Measurements on PbSiO3 (P2/c) find a density of 6.5 g/cm³ (alamosite) and a formation enthalpy of -1146 kJ/mol (monoclinic).
Task: estimate the r²SCAN result for PbSiO3 (P2/c).
Answer: energy above hull 0.0 meV/atom, cohesive energy 5.57 eV/atom, density 6.29 g/cm³ and formation energy with spin-orbit coupling -2.309 eV/atom

Q: What does GGA-PBEsol give for CsRbCa2P2 (P4mm, no. 99)?
A: The lowest optical phonon at the zone centre (negative if imaginary) is 51.39 cm⁻¹, the mean electronic relative permittivity is 5.846, the mean lattice thermal conductivity at 300 K is 1.843 W/(m K), the lattice thermal conductivity across the c axis at 300 K is 2.370 W/(m K), the lattice thermal conductivity along the c axis at 300 K is 0.788 W/(m K) and the mean lattice thermal conductivity at 300 K with a single isotope of each element is 1.860 W/(m K).

Task: estimate the r²SCAN result for Hf6CoBi2 (P-62m, no. 189).
Answer: highest mode slope 2.5 cm-1/GPa, highest mode Gruneisen parameter 1.51, least Gruneisen parameter of modes from 50 cm-1 1.1 and bulk modulus 120 GPa

Task: estimate the r2SCAN+rVV10 result for amorphous germanium-silicon-selenium (29 at.% Ge, 18 at.% Si and 53 at.% Se) (remark: a learned potential made the glass; this method failed its lab check; its conductivities tend to be low).
Answer: Allen-Feldman thermal conductivity (100 K) 0.149 W/(m K), Allen-Feldman thermal conductivity (150 K) 0.161 W/(m K), Allen-Feldman thermal conductivity (200 K) 0.166 W/(m K), Allen-Feldman thermal conductivity (250 K) 0.169 W/(m K), Allen-Feldman thermal conductivity (400 K) 0.173 W/(m K) and Allen-Feldman thermal conductivity (500 K) 0.174 W/(m K)

When SbF3 (Ama2) is measured, the formation enthalpy is -915.5 kJ/mol (orthorhombic, 298 K).
Task: estimate the r²SCAN result for antimony trifluoride (SbF3) (Ama2, no. 40).
Answer: formation energy -2.48 eV per atom

Q: What does HSE give for vacancy-assisted diffusion of substitutional Se on As sites in InGaAs2 (ordered zinc-blende, +2 charge state) (remark: The guest and the vacancy have formal charges of one sign, so they may repel, and be kept together only by the definition; this method missed its lab check)?
A: The migration barrier (within the (0 0 1) plane) is 2.54 eV.

Q: What does r²SCAN give for CaMg2Ga6 (Immm)?
A: The states at the Fermi level per eV per atom of its element (Ca 3d) is 0.19, the states at the Fermi level per eV per atom of its element (Ga 4s) is 0.025 and the states at the Fermi level per eV per atom of its element (Ga 4p) is 0.30.

Q: What does r²SCAN give for BaCa3Pt (Pm-3m, no. 221)?
A: The permittivity at 633 nm (ε1) is -4.1 and the permittivity at 633 nm (ε2) is 9.9.

Task: estimate the r²SCAN result for Hf2CoSb (P2_1/m, no. 11).
Answer: sizes of spin moments (with spin-orbit coupling, Co) 0.88 μB

Q: What does r2SCAN+rVV10 with HSE06 band edges give for antisite Zn on the Se sublattice in MgZnSe2 (Pmc2_1, no. 26) (site 2b at 0.5 0.34 0.87, in the growth that favours it most) (remark: further charges may be stable)?
A: The formation energy with Fermi level at valence band top (charge +2) is 0.04 eV, the formation energy with Fermi level at valence band top (charge +1) is 1.43 eV, the formation energy with Fermi level at valence band top (charge 0) is 3.35 eV, the formation energy with Fermi level at valence band top (charge -1) is 6.06 eV, the formation energy with Fermi level at valence band top (charge -2) is 9.41 eV and the formation energy with Fermi level at valence band top (charge -3) is 13.03 eV.

Task: estimate the HSE result for In2Al2P3Sb (Cm).
Answer: lattice constant a 13.61 Å, lattice constant b 4.143 Å, lattice constant c 7.174 Å, density 4.148 g/cm³, mean distance to the nearest neighbour 2.450 Å and β of the conventional cell 99.60 °

Q: What does r²SCAN give for Sr2ScZrO6 (C2/m, no. 12)?
A: The nearest neighbours (Zr–O) is 2.08 Å, the nearest neighbours (Sc–O) is 2.09 Å and the nearest neighbours (Sr–O) is 2.52 Å.